Simulation summary

Compound & Symmetry & Theory & Result \\
\hline
langasite-type TaAl$_3$Sr$_3$Si$_2$O$_{14}$ & - & DFT-r2SCAN & isochoric heat capacity C$_V$ at T = 50 K 64 J/(mol K); isochoric heat capacity C$_V$ at T = 100 K 166 J/(mol K); isochoric heat capacity C$_V$ at T = 200 K 310 J/(mol K); isochoric heat capacity C$_V$ at T = 298 K 398 J/(mol K); isochoric heat capacity C$_V$ at T = 600 K 511 J/(mol K); isochoric heat capacity C$_V$ at T = 1000 K 550 J/(mol K) \\
PtCaSi$_3$ & No. 107 & DFT-r2SCAN & isochoric heat capacity C$_V$ at T = 50 K 25.0 J/(mol K); isochoric heat capacity C$_V$ at T = 100 K 62.5 J/(mol K); isochoric heat capacity C$_V$ at T = 200 K 100.0 J/(mol K); isochoric heat capacity C$_V$ at T = 298 K 112.0 J/(mol K); isochoric heat capacity C$_V$ at T = 600 K 121.5 J/(mol K); isochoric heat capacity C$_V$ at T = 1000 K 123.5 J/(mol K) \\
NbMgB$_4$ & No. 71 & DFT-r2SCAN & E_above_hull 11 meV/atom; crystal binding energy relative to isolated atoms 6.00 eV per atom; D(E$_F$) 0.19 per eV per atom; unenhanced Sommerfeld coefficient γ 2.64 mJ/(mol K²); mass per unit volume 4.80 g/cm3 \\
CuPd$_3$Ba$_2$Ge$_4$ & No. 115 & DFT-r2SCAN & E_above_hull 60 meV/atom; crystal binding energy relative to isolated atoms 4.15 eV per atom; D(E$_F$) 0.53 per eV per atom; unenhanced Sommerfeld coefficient γ 12.6 mJ/(mol K²); mass per unit volume 7.54 g/cm3 \\
Ni$_3$CuO$_6$ & No. 65 & r2SCAN+U & E_above_hull 144 meV/atom; D(E$_F$) 0.12 per eV per atom; unenhanced Sommerfeld coefficient γ 2.9 mJ/(mol K²); mass per unit volume 6.06 g/cm3 \\
Ga$_5$CrTi$_6$ & No. 71 & DFT-r2SCAN & E_above_hull 51 meV/atom; crystal binding energy relative to isolated atoms 4.24 eV per atom; D(E$_F$) 0.53 per eV per atom; unenhanced Sommerfeld coefficient γ 15.0 mJ/(mol K²); mass per unit volume 6.10 g/cm3 \\
GaPt$_6$Pd$_2$ & No. 136 & DFT-r2SCAN & E_above_hull 1 meV/atom; crystal binding energy relative to isolated atoms 5.25 eV per atom; D(E$_F$) 0.98 per eV per atom; unenhanced Sommerfeld coefficient γ 20.70 mJ/(mol K²); mass per unit volume 17.88 g/cm3; ΔE$_f$ with SOC -0.221 eV per atom \\
Ti$_2$CaO$_4$ & No. 63 & PBEsol+DMFT & electronic specific heat coefficient 10.661 mJ/(mol K²) \\